Task: estimate the r2SCAN result for CaNaSbCl6 in P312.
Answer: elastic Debye temperature 203.0 K